scandium palladium carbide Sc4PdC2 (Cmcm, No. 63); r2SCAN; magnetic moment per atom: 0.2 μB/atom
T′-La2PdO4 (I4/mmm, No. 139); r2SCAN; magnetic moment per atom: 0.0 μB/atom
InWO (P-1); r2SCAN; magnetic moment per atom: 0.0 μB/atom
BaAu2VSe4 (I222), spins alternating (001) planes; HSE06; magnetic moment per atom: 0.0 μB/atom
Y2CoAl (P4/mmm); r2SCAN; magnetic moment per atom: 0.0 μB/atom
cesium manganese phosphide CsMn2P2 (I4/mmm, No. 139); r2SCAN; magnetic moment per atom: 0.0 μB/atom
calcium lead copper fluoride Ca8PbCu7F32 (P1, No. 1); r2SCAN+U (remark: the magnetic order is undecided); magnetic moment per atom: 0.1 μB/atom
strontium silver aluminum silicide SrAgAl4Si2 (R-3m, No. 166); r2SCAN; magnetic moment per atom: 0.0 μB/atom
K2MgS2 (Ibam); r2SCAN; magnetic moment per atom: 0.0 μB/atom
Ti2CrNi intermetallic (Fm-3m, No. 225); r2SCAN; magnetic moment per atom: 0.0 μB/atom
Co2Ag2Cu3 intermetallic (R3m, No. 160), external pressure of 3 GPa; TM; magnetic moment per atom: 0.5 μB/atom
Am2PN4 (Pnma, No. 62); r2SCAN; magnetic moment per atom: 1.6 μB/atom